DFT results

Bi2Sb2Te (R-3m), (0001) surface by r2SCAN+rVV10 (remark: perhaps lowered by a distortion) -> surface energy 0.45 J/m2